Ti$_{4}$ScLuLi$_{8}$Te$_{13}$ [#156], double counting: fixed, bands: r2scan, kelvin: 600
functional: r2SCAN+DMFT at 600 K with a fixed double counting, paramagnetic
paramagnet's gap by DMFT: 0.0 eV
paramagnet's largest lasting local moment along one axis by DMFT: 1.03 μB
largest instantaneous local moment along one axis by DMFT: 1.72 μB

V3AsTe3 [P63/m]
functional: r2SCAN+DMFT at 600 K with a fixed double counting, paramagnetic
paramagnet's gap by DMFT: 0.0 eV
largest instantaneous local moment along one axis by DMFT: 2.18 μB
paramagnet's largest lasting local moment along one axis by DMFT: 1.16 μB

Ca4Y2Mn3Al9 [P-3m1]
functional: PBEsol+DMFT at 600 K with a fixed double counting, paramagnetic
paramagnet's gap by DMFT: 0.0 eV
largest instantaneous local moment along one axis by DMFT: 3.47 μB
paramagnet's largest lasting local moment along one axis by DMFT: 3.29 μB

MnP-type FeP [Pnma], double counting: fixed, bands: pbesol, kelvin: 600
functional: PBEsol+DMFT at 600 K with a fixed double counting, paramagnetic
paramagnet's gap by DMFT: 0.0 eV
mass enhancement by DMFT: 1.70
electronic heat capacity coefficient γ by DMFT, per formula unit: 10.0 mJ/(mol K²)
paramagnet's largest lasting local moment along one axis by DMFT: 0.40 μB
largest instantaneous local moment along one axis by DMFT: 1.68 μB

Ru$_{5}$Co$_{3}$Mg$_{12}$ [#146], double counting: fixed, bands: pbesol, kelvin: 600
functional: PBEsol+DMFT at 600 K with a fixed double counting, paramagnetic
paramagnet's gap by DMFT: 0.0 eV
mass enhancement by DMFT: 1.50
electronic heat capacity coefficient γ by DMFT, per formula unit: 100.7 mJ/(mol K²)
paramagnet's largest lasting local moment along one axis by DMFT: 0.60 μB
largest instantaneous local moment along one axis by DMFT: 1.50 μB

Ti3Mn3O [Fd-3m], double counting: fixed, bands: pbesol, kelvin: 600
functional: PBEsol+DMFT at 600 K with a fixed double counting, paramagnetic
paramagnet's gap by DMFT: 0.0 eV
mass enhancement by DMFT: 1.86
electronic heat capacity coefficient γ by DMFT, per formula unit: 45.3 mJ/(mol K²)
lasting local moment by DMFT: 1.00 μB
instantaneous local moment by DMFT: 2.32 μB

ZnNiDy [#189]
functional: PBEsol+DMFT at 600 K with a fixed double counting, paramagnetic
remark: 4f levels left out; 4f moments left out
paramagnet's gap by DMFT: 0.0 eV
mass enhancement by DMFT: 1.08
electronic heat capacity coefficient γ by DMFT, per formula unit: 5.7 mJ/(mol K²)
largest instantaneous local moment along one axis by DMFT: 0.98 μB
paramagnet's largest lasting local moment along one axis by DMFT: 0.05 μB

HoMgNi2As2 [P63/mmc]
functional: r2SCAN+DMFT at 600 K with a fixed double counting, paramagnetic
remark: 4f levels left out; 4f moments left out
paramagnet's gap by DMFT: 0.0 eV
mass enhancement by DMFT: 1.20
electronic heat capacity coefficient γ by DMFT, per formula unit: 7.2 mJ/(mol K²)
largest instantaneous local moment along one axis by DMFT: 0.93 μB
paramagnet's largest lasting local moment along one axis by DMFT: 0.10 μB

D03 GaFe$_{3}$ [#225], double counting: fixed, bands: pbesol, kelvin: 600
functional: PBEsol+DMFT at 600 K with a fixed double counting, paramagnetic
paramagnet's gap by DMFT: 0.0 eV
paramagnet's largest lasting local moment along one axis by DMFT: 2.26 μB
largest instantaneous local moment along one axis by DMFT: 2.57 μB

GaNbMn$_{2}$ [#225], double counting: fixed, bands: r2scan, kelvin: 600
functional: r2SCAN+DMFT at 600 K with a fixed double counting, paramagnetic
paramagnet's gap by DMFT: 0.0 eV
paramagnet's largest lasting local moment along one axis by DMFT: 1.34 μB
largest instantaneous local moment along one axis by DMFT: 2.36 μB

InCu$_{4}$Mn [#186]
functional: r2SCAN+DMFT at 600 K with a fixed double counting, paramagnetic
paramagnet's gap by DMFT: 0.0 eV
largest instantaneous local moment along one axis by DMFT: 3.82 μB
paramagnet's largest lasting local moment along one axis by DMFT: 3.71 μB

Ru$_{8}$VTi$_{2}$ScGe$_{3}$As [#123], double counting: fixed, bands: r2scan, kelvin: 600
functional: r2SCAN+DMFT at 600 K with a fixed double counting, paramagnetic
paramagnet's gap by DMFT: 0.0 eV
paramagnet's largest lasting local moment along one axis by DMFT: 1.00 μB
largest instantaneous local moment along one axis by DMFT: 1.93 μB